First-principles data

DFT (r2SCAN) gives Hf2ZrInN (P4/mmm) a N(EF) of 0.42 per eV per atom. DFT (r2SCAN) gives YPd2Al (P63/mmc) a N(EF) of 0.54 per eV per atom. DFT (r2SCAN) predicts that Sc4Cu2Ga5 (P2/m) has a N(EF) of 0.64 per eV per atom. r²SCAN+U predicts that CsCr2TiO8 (C2/m) has a N(EF) of 0.15 per eV per atom. DFT (r2SCAN) predicts that Mg2NiGe (P63/mmc) has a N(EF) of 0.35 per eV per atom. r²SCAN+U+rVV10 gives CuMn3I8 (C2/m) a N(EF) of 0.23 per eV per atom. DFT (r2SCAN) gives Mn3Ga2Al (Cmmm) a N(EF) of 0.34 per eV per atom. DFT (r2SCAN) gives LaScAu (P4/nmm) a N(EF) of 0.88 per eV per atom. DFT (r2SCAN) predicts that ZrTi2 (Cmcm) has a N(EF) of 0.85 per eV per atom. DFT (r2SCAN) gives HfZrC (P3m1) a N(EF) of 0.53 per eV per atom. r²SCAN+rVV10 gives Fr2ScTe3 (Cmcm) a N(EF) of 0.092 per eV per atom. DFT (r2SCAN) gives Rh2SiAs (Pmn21) a N(EF) of 0.15 per eV per atom.